Simulation summary

As measured, BaSe (cubic, Fm-3m) has a surface electron affinity of 0.95 eV (298 K).
Task: estimate the r²SCAN+rVV10 result for a (111)-oriented B2 BaSe surface (top layer a half-occupied layer of Se, then Ba, from the bulk band edges).
Answer: surface EA 2.89 eV

Q: What does r²SCAN with HSE06 band edges give for C substituting for O in benitoite-type BaSi4O9 (site 6k at 0.4 0.26 0.25, in the growth that favours it most) (remark: further charges may be stable)?
A: The formation energy (charge -2, Fermi level at VBM) is 11.87 eV.

Task: estimate the HSE06 result for Pt2RhO6 (C2/m, no. 12).
Answer: calculated Eg 1.14 eV

Q: What does r²SCAN+rVV10 give for Rb2Co3Se4 (Fmmm, no. 69)?
A: The minimum Co–Se interatomic distance is 2.32 Å and the minimum Rb–Se interatomic distance is 3.46 Å.

Q: What does r2SCAN give for La3Ir2Cu4 (C2/m, no. 12)?
A: The Fermi-level DOS projected onto La 5d orbitals (per eV per La atom) is 0.60, the Fermi-level DOS projected onto La 4f orbitals (per eV per La atom) is 0.052, the Fermi-level DOS projected onto Ir 5d orbitals (per eV per Ir atom) is 0.38 and the Fermi-level DOS projected onto Cu 3d orbitals (per eV per Cu atom) is 0.11.

Q: What does r2SCAN give for NaClF4 (I4/mcm, no. 140)?
A: The net spin moment is 0.00 μB/atom.

Task: estimate the r²SCAN+rVV10 result for C16H6CuN8 (P-1, no. 2).
Answer: elastic stiffness constant C11 19.5 GPa, elastic stiffness constant C12 10.2 GPa, elastic stiffness constant C13 9.6 GPa, elastic stiffness constant C22 28.1 GPa, elastic stiffness constant C23 7.8 GPa and elastic stiffness constant C33 17.1 GPa

Q: What does SevenNet-l3i5 (machine-learned potential) give for BaGeTeO6 (P-6c2, no. 188)?
A: The min. optical phonon freq. at Γ (imag. as negative) is 52.22 cm-1.

Q: What does r²SCAN+U+rVV10 and HSE06 give for V6O5F19 (Cm)?
A: The low-frequency dielectric constant is 15.3.

Task: estimate the r²SCAN+rVV10 result for Zn3AsI2Cl (Pm, no. 6).
Answer: E_above_hull 29 meV/atom, cohesive energy per atom 2.41 eV/atom, density 4.72 g/cm^3 and spin-orbit-corrected formation energy per atom -0.637 eV/atom

Q: What does r²SCAN+rVV10 give for HfTaTe4 (C2/m, no. 12)?
A: The N(EF) including spin-orbit coupling is 0.46 per eV per atom.

Task: estimate the PET-OMat-S+D3(BJ) (machine-learned potential) result for Al2S2IBr (Cm, no. 8).
Answer: min. optical phonon freq. at Γ (imag. as negative) 37.28 cm-1

Q: What does r2SCAN give for YPt4Zn (F-43m, no. 216)?
A: The volume is 17.6 Å^3/atom.

Q: What does r²SCAN+D3(BJ) give for Bi3AsSe6 (R3m) (+1% biaxial strain in the (0001) plane)?
A: The min. optical phonon freq. at Γ (imag. as negative) is -41.95 cm-1.

Task: estimate the r2SCAN result for Ba2Au6InGe (C2/m).
Answer: EFG Vzz (Ba) 2.44 ×10²¹ V/m², ηQ(Ba) 0.28, abs(CQ) for Ba 13.9 MHz, position of the highest-frequency peak in the barium NQR spectrum 7.04 MHz, EFG Vzz (In) 9.59 ×10²¹ V/m² and ηQ(In) 0.49

Q: What does r2SCAN give for Sc4PS3 (I4/mmm, no. 139)?
A: The elastic stiffness constant C11 is 251 GPa, the elastic stiffness constant C12 is 33.6 GPa, the elastic stiffness constant C13 is 35.5 GPa, the elastic stiffness constant C33 is 227 GPa, the elastic stiffness constant C44 is 48.4 GPa and the elastic stiffness constant C66 is 47.7 GPa.

Q: What does r²SCAN+D3(BJ) give for Xe (Im-3m, no. 229) (at 1.5 GPa)?
A: The volume is 49.5 Å^3/atom.

Q: What does r2SCAN give for Tl6UO12 (R-3, no. 148)?
A: The minimum U–O interatomic distance is 2.08 Å and the minimum Tl–O interatomic distance is 2.17 Å.

Task: estimate the r2SCAN result for a (100)-oriented Ba2LaB18 surface (P4/mmm, no. 123) (top layer Ba2La, then 3 B and, on the other side, top layer 3 B, then 12 B).
Answer: averaged surface energy E_surf 2.36 J m-2 and average tensile surface stress (τ11 + τ22)/2 -1.0 N/m

Q: What does r2SCAN give for EuHP4O12 (P-1)?
A: The magnetization is 0.30 T.

Q: What does r²SCAN + SOC give for chalcopyrite CdSnSb2 (remark: The undoped crystal's own electrons and holes change the coefficient by 10 μV/K or more up to 10¹⁹ per cm³ at 300 K, up to 10¹⁹ at 600 K and up to 10²⁰ at 900 K, and the second set's often at heavier doping and lower temperature too. Those values, of which some even have their sign reversed, hang on the gap, and on giving electrons and holes the same relaxation time. r2SCAN usually makes a gap too narrow)?
A: The electrical conductivity per relaxation time σ/τ of the undoped material at room temperature is 0.39 ×10¹⁸ per Ω m s, the electrical conductivity per relaxation time σ/τ of the undoped material at 600 K is 1.2 ×10¹⁸ per Ω m s and the electrical conductivity per relaxation time σ/τ of the undoped material at 900 K is 2.7 ×10¹⁸ per Ω m s.

Q: What does r2SCAN give for Na3OsH7 (P42/mnm, no. 136)?
A: The electronic contribution to the dielectric constant is 3.15, the ionic contribution to the dielectric constant is 5.47, the optical refractive index is 1.78, the birefringence magnitude is 0.009, the sub-bandgap reflectance is 0.078 and the electronic contribution to the polarizability is 11.8 Å³ per formula unit.

Task: estimate the HSE06 result for Ba4Y2Cu5PdO14 (Fmmm).
Answer: calculated spin-resolved band gap (one channel) 0.32 eV

Q: What does vdW-DF-cx give for a neutral Ir-site vacancy in CaIr2SiGe (I4mm, no. 107) (25-atom cell)?
A: The mean density of states in a window of roughly ±0.4 eV centred on EF is 0.340 states/eV per atom.